First-principles data

r2SCAN meta-GGA predicts that orthorhombic lanthanum cobalt germanide (LaCoGe2) (space group No. 65) has a N(E_F) of 0.38 per eV per atom. r2SCAN meta-GGA predicts that hexagonal zirconium manganese germanide (ZrMn6Ge6) (space group No. 191) has a Mn quadrupolar coupling magnitude of 38.1 MHz and a maximum manganese nuclear quadrupole resonance (NQR) frequency of 11.1 MHz. r2SCAN+rVV10 with HSE06 band edges predicts that cubic GaP (110) deposited on cubic BAs (110) has a VBO (GaP relative to BAs) of -0.74 eV and a CBO (GaP relative to BAs) of -0.28 eV. HSE06, of the electrons alone, at long wavelengths gives rhombohedral CaYTa2O3N3 (space group No. 146) a n_max − n_min of 0.282 and a refraction index of 2.519. r2SCAN+SOC gives rhombohedral SnGePAs (space group No. 160) (cell parameters taken from ZnGePAs) a calculated electronic band gap of 0.00 eV. r2SCAN+rVV10 gives monoclinic barium protactinium bromide (BaPaBr6) (space group No. 12) a cell volume per atom of 38.4 A^3/atom. GGA-PBEsol predicts that cubic Pd-Cu-Zn compound PdCuZn2 (space group No. 225) has an average DOS within approximately ±0.4 eV of the Fermi level of 0.313 states/eV per atom. r2SCAN meta-GGA gives monoclinic La-Ga-Al compound La3Ga4Al7 (space group No. 12) an imaginary dielectric function ε_2 (interband only) at 0.5 eV of 100, an imaginary dielectric function ε_2 (interband only) at 0.75 eV of 69, an imaginary dielectric function ε_2 (interband only) at 1 eV of 57, an imaginary dielectric function ε_2 (interband only) at 1.25 eV of 47, an imaginary dielectric function ε_2 (interband only) at 1.5 eV of 35 and an imaginary dielectric function ε_2 (interband only) at 2 eV of 27.